| formula | symmetry | functional | result |
|---|---|---|---|
| tetragonal PbTi2NbO6 | P4/mmm, #123 | MACE-MPA-0 (machine-learned potential) | cell volume V (10 atoms) 121.5 Å³; volume per atom 12.15 Å³ |
| Ti4In2CN | P-3m1 | MACE-MPA-0 (machine-learned potential) | cell volume V 119.4 Å³; number of formula units Z 1 |
| tetragonal CoNi2Si6 | I4/mmm, #139 | SevenNet-0 (machine-learned potential) | cell volume V 237.4 Å³; number of formula units Z 2; volume per atom 13.19 Å³ |
| hexagonal CsCdBr3 (cesium cadmium bromide) | P6_3/mmc, #194 | r2SCAN+rVV10 | cell volume V (Z = 2) 336.2 Å³; volume per atom 33.62 Å³ |
| tetragonal Ag2InAlSe4 | I-4, #82 | MACE-MPA-0 (machine-learned potential) | cell volume V 434.6 Å³; number of atoms in the cell 16 |
| cubic Cs2ThCl6 | Fm-3m, #225 | DFT-HSE06 | cell volume V (36 atoms) 1335 Å³; volume per atom 37.09 Å³ |
| tetragonal CoPd3 | I4/mmm, #139 | DFT (LDA) | cell volume V 106.5 Å³; number of atoms in the cell 8 |
| tetragonal YbBi2O4I | P4/mmm, #123 | MACE-MPA-0 (machine-learned potential) | cell volume V (8 atoms) 156.5 Å³ |
| rhombohedral Ba3Lu4O9 | R-3, #148 | DFT-r2SCAN | cell volume V (hexagonal axes, 48 atoms) 775.7 Å³; volume per atom 16.16 Å³ |
| monoclinic RuO4 (ruthenium tetroxide) | C2/c, #15 | HSE06+D3 | cell volume V 327.5 Å³; number of atoms in the cell 20; volume per atom 16.38 Å³ |
| monoclinic In6BiSbTe4 | C2/m, #12 | DFT-PBEsol | cell volume V 694.2 Å³; number of atoms in the cell 24; volume per atom 28.92 Å³ |
| cubic Ba2NaIn | Fm-3m, #225 | DFT (LDA) | cell volume V 597.4 Å³; number of formula units Z 4 |
| Ba3AlP3 | Cmce | r2SCAN+rVV10 | cell volume V (Z = 8) 1694 Å³ |
| tetragonal RbRh2As2 | I4/mmm, #139 | r2SCAN+rVV10 | cell volume V 220.9 Å³; number of formula units Z 2 |
| tetragonal CsRbLi2Te2 | P4mm, #99 | DFT-HSE06 | cell volume V (6 atoms) 204.8 Å³ |
| rhombohedral CaMgO2 (calcium magnesium oxide) | R-3m, #166 | r2SCAN+rVV10 | cell volume V (hexagonal axes) 136.7 Å³; number of formula units Z 3 |